Computed values

Within HSE12s, NpNi2Ge2 (I4/mmm) (remark: not the ground state) is found to have a unit-cell volume of 158.1 Å³ and a number of formula units Z of 2. Within r²SCAN, monoclinic Ta5W (C2/m) is found to have a unit cell volume (12 atoms) of 211.8 Å³. Within PET-OMat-S (machine-learned potential), Mg2LaTaN4 (I-4m2) is found to have a volume of the unit cell of 209.6 Å³, a number of atoms in the cell of 16 and a volume per atom of 13.10 Å³. Within r²SCAN, monoclinic Li2PaZrS4 (P2/m) is found to have a unit-cell volume (8 atoms) of 153.0 Å³.